La40O60 glass, Ir-for-La substitution, site-averaged / hybrid DFT (HSE06) (remark: this method failed its lab check; a learned potential made the glass) / effective correlation energy U (charge +1) 0.09 eV / effective correlation energy U (charge 0) 0.54 eV / effective correlation energy U (charge -1) 0.72 eV